We ran r²SCAN+rVV10 on RbAmS2 [R-3m, no. 166] and found that its cell volume per atom is 28.3 A^3/atom.
When the Ti5Ir6Zn (001) surface [Immm, no. 71] (film 18.5 angstroms in thickness) is calculated with DFT (LDA), the WF is 4.25 eV.